Computed values

r2SCAN predicts that monoclinic Ru2Y2Si (C2/c, monoclinic) has a 44 component of the elastic stiffness tensor in Voigt notation of 38.8 GPa, a 55 component of the elastic stiffness tensor in Voigt notation of 42.1 GPa, a 66 component of the elastic stiffness tensor in Voigt notation of 36.5 GPa, a 15 component of the elastic stiffness tensor in Voigt notation of -34.1 GPa, a 25 component of the elastic stiffness tensor in Voigt notation of 11.7 GPa and a 35 component of the elastic stiffness tensor in Voigt notation of -5.1 GPa.

r2SCAN gives monoclinic BiLaRb2TeS3 (Pm, monoclinic) (remark: doubtful) an orientationally averaged effective hole mass (harmonic average) of 1.224 m_0.

r2SCAN gives cubic MnHf (Pm-3m, cubic) an interband ε2 at 3 eV of 12 and an interband ε2 at 5 eV of 11.

r2SCAN+rVV10 with HSE06 band edges predicts that a Cr dopant on an In site (Cr_In) in rhombohedral InCdPSe (R3m, rhombohedral) (remark: further charges may be stable) has a ZPL of the conduction-band-to-defect transition (initial charge state +1) of 0.95 eV, a relaxation energy E_rel (electron capture, initial charge +1) of 0.25 eV, an average phonon energy ⟨ħω⟩ for electron trapping at a defect of charge +1 of 28 meV, a Huang–Rhys factor (lower bound) for electron capture in the +1 charge state of 8.8, a classical activation energy for non-radiative electron capture by a centre of charge +1 of 0.50 eV and a PL peak position for radiative electron capture by the +1 charge state of 0.70 eV.